SrYCuTeS2 in No. 63 / r2SCAN+rVV10 (remark: elastically unstable) / elastic constant C44 -13.4 GPa / elastic constant C55 29.4 GPa / elastic constant C66 35.7 GPa
hexagonal HfB2 / HSEsol+SOC / DOS near E_F (about ±0.4 eV) 0.083 states/eV per atom
NiSc2N2 in No. 139 / r²SCAN (remark: metallic, and in good metals electrons carry most of the heat) / K/G 1.61 / longitudinal sound velocity 8.28 km/s / transverse speed of sound 4.83 km/s / v_m 5.36 km/s / Debye temperature 703 K / theoretical minimum κ_L 1.9 W m-1 K-1
Ba4AuBi2 in No. 166 / r2SCAN+rVV10 / reflectance (λ = 450 nm) 50 % / reflectance (λ = 550 nm) 41 % / reflectance (λ = 633 nm) 34 % / reflectance (λ = 650 nm) 33 %
C11H17CoNO7S2 in C2/c / r2SCAN+rVV10 / E_form -0.44 eV atom⁻¹
Rb2Tl3GaBr6 in No. 12 / r2SCAN+rVV10 / energy separation between the two highest valence bands 0.61 eV
LuTaO4 in No. 13 / HSE / calculated direct gap E_g^dir 6.16 eV / density 9.39 g cm⁻³ / formation energy with respect to competing phases -60 meV atom⁻¹ [expt.: LuTaO4 (phase not stated): density = 9.75 g/cm³]
Ta3GeB in No. 63 / r²SCAN / first-neighbor distance r(Ta–B) 2.19 Å / first-neighbor distance r(Ta–Ge) 2.63 Å
Rb2CaUSe4 in No. 10 / r2SCAN+rVV10 / Rb 4p orbital occupancy per atom 6.0 / barycentre of the filled part of the Rb 4p band referenced to the valence band edge E_v -11.43 eV / U 6d orbital occupancy per atom 2.3 / U 5f orbital occupancy per atom 2.9 / barycentre of the filled part of the U 5f band referenced to the valence band edge E_v -0.92 eV / Se 4p orbital occupancy per atom 4.9
HfTe2 in P63mc / r2SCAN+rVV10 / E_form -0.97 eV atom⁻¹
Sc2PdAl3 in P63/mmc / r²SCAN / net spin moment 0.17 Bohr magnetons per atom
CuCoGaO4 in Imma, at 300 K / r2SCAN+U / lattice thermal conductivity κ_L in the a direction 30 W m-1 K-1 / κ_lat (b axis) 29 W m-1 K-1 / lattice part of the thermal conductivity along c 30 W m-1 K-1
PrZr2F11 in No. 72 / r²SCAN / conduction-band Fröhlich electron–phonon coupling constant 8.88 / hole–LO-phonon Fröhlich coupling α_h 13.3 / effective LO phonon energy ħω_LO 58 meV
K3LiIrO4 in No. 15 / r²SCAN / upper limit of the phonon spectrum 716 cm-1 / average phonon frequency 285 cm-1 / Debye temperature Θ_D based on the mean phonon frequency ⟨ω⟩ 547 K / widest phononic band gap 48 cm-1 / ZPE 53.0 meV atom⁻¹ / mass-specific isochoric heat capacity at 298 K 0.486 J g⁻¹ K⁻¹
Cu5Au7Sn in No. 44 / r²SCAN / imaginary dielectric function ε_2 (interband only) at 0.5 eV 169 / imaginary dielectric function ε_2 (interband only) at 0.75 eV 82 / imaginary dielectric function ε_2 (interband only) at 1 eV 44 / imaginary dielectric function ε_2 (interband only) at 1.25 eV 28 / imaginary dielectric function ε_2 (interband only) at 1.5 eV 18 / imaginary dielectric function ε_2 (interband only) at 2 eV 13
marcasite-type FeSe2 in No. 58 / r2SCAN with spin–orbit coupling / E_g (r2SCAN+SOC) 0.77 eV [expt.: band gap = 0.9 eV]
SrLa2Cu2 in No. 127 / r²SCAN / ε′(633 nm) -5.9 / imaginary part of the relative permittivity at 633 nm 13
tetragonal TiRh / r²SCAN / Ti-3d N(E_F) per eV per Ti atom 1.49 / Rh-4d N(E_F) per eV per Rh atom 0.53
Nb4Mo10P7S14 in No. 150 / r2SCAN+rVV10 / sliding barrier ΔE_slide 0.28 meV Å⁻² / sliding energy barrier (higher value if there are two interlayer gaps) 0.74 meV Å⁻²
CsK4Cl5 in Immm / r2SCAN+rVV10 / first-neighbor distance r(K–Cl) 3.08 Å / first-neighbor distance r(Cs–Cl) 3.22 Å
NaLiZnSe2 in No. 12 / r²SCAN / E_form -1.14 eV atom⁻¹
LiCaPdF6 in P42nm / r2SCAN shifted to the HSE06 gap / static index of refraction (electronic only) 1.60 / high-frequency dielectric constant 2.55 / n at 589 nm 1.62 / optical anisotropy Δn in the long-wavelength limit 0.027 / birefringence value (Δn) at λ = 589 nm 0.032 / threshold energy for direct absorption of 1 per micrometer 2.70 eV
Mg6ZnVO8 in P4/mmm / r2SCAN+U shifted to the HSE06 gap / static index of refraction (electronic only) 1.81 / high-frequency dielectric constant 3.29 / n at 589 nm 1.84 / optical anisotropy Δn in the long-wavelength limit 0.012 / birefringence value (Δn) at λ = 589 nm 0.015 / threshold energy for direct absorption of 1 per micrometer 4.65 eV
GeBi4Te7 in No. 164, cadmium-for-bismuth substitution (CdBi) (site 2 of 2), 1 in 12 / HSE / calculated largest gap near E_F 0.924 eV / calculated ε(lowest unoccupied) − ε(highest occupied) 0.000 eV [expt.: undoped GeBi4Te7 (P-3m1): band gap = 0.21 eV (electrical resistivity)]